Calculated properties

* BaSc2Sb2O (P4/mmm): r2SCAN+rVV10 nearest-neighbour Sc–O distance 2.18 Å, nearest-neighbour Sc–Sb distance 2.97 Å, nearest-neighbour Ba–Sb distance 3.62 Å
* Ba4La2Cu2O9 (P-4n2): r2SCAN+U nearest-neighbour Cu–O distance 1.96 Å, nearest-neighbour La–O distance 2.32 Å, nearest-neighbour Ba–O distance 2.62 Å
* Ba3ZrAs3 (Cmce): r2SCAN+rVV10 nearest-neighbour Zr–As distance 2.62 Å, nearest-neighbour Ba–As distance 3.25 Å
* BiCu3Se4 (I-42m): DFT-r2SCAN nearest-neighbour Cu–Se distance 2.39 Å, nearest-neighbour Bi–Se distance 2.75 Å